Calculated properties

Mg2Pb3GeSn2Se8 in C2/m
functional: GGA-PBEsol
unit cell volume: 805.3 Å³
number of atoms in the cell: 32

UCuSb2 in P4/nmm, no. 129
functional: CHGNet 0.3.0 (machine-learned potential)
cell volume V: 179.4 Å³
number of formula units Z: 2

CaFeNiSi2 in I-4m2, no. 119
functional: HSE
cell volume V (Z = 2): 148.8 Å³

InAu2Bi in Pmma, no. 51
functional: r²SCAN
volume of the conventional unit cell: 194.3 Å³
number of formula units Z: 2

thallium selenoiodide in P4/mnc, no. 128
functional: r2SCAN+D4
unit cell volume: 864.8 Å³
number of formula units Z: 2
volume per atom: 39.31 Å³

TiNb3H8 in Pm-3m, no. 221
functional: PET-OMAD-S (machine-learned potential)
unit cell volume: 90.21 Å³
number of atoms in the cell: 12

Ga3NAs2 in P3m1
functional: r²SCAN
cell volume: 112.8 Å³
number of formula units Z: 1

LuSi2NbO8 in I-4m2
functional: PET-OMat-S (machine-learned potential)
cell volume: 266.8 Å³
number of formula units Z: 2
volume per atom: 11.11 Å³

YbPt in Pnma
functional: r²SCAN
unit cell volume: 173.8 Å³
number of formula units Z: 4
volume per atom: 21.72 Å³

Ba2Sr2Mg4Si3Ge in I4mm
functional: HSE
unit cell volume (24 atoms): 654.2 Å³

B1 cesium fluoride
functional: LDA
unit cell volume: 196.3 Å³
number of formula units Z: 4

Al2SbAsO8 in P2
functional: r2SCAN+rVV10
cell volume: 112.2 Å³
number of formula units Z: 1
volume per atom: 9.350 Å³